Simulation summary

Q: What does r2SCAN give for BaIn2Ga2 [I4/mmm]?
A: The mean ε2 over 800–2500 nm (interband only, no Drude term) is 31.

Task: estimate the r2SCAN result for Sc2AlGe [P21/m].
Answer: mean ε2 over 800–2500 nm (interband only, no Drude term) 23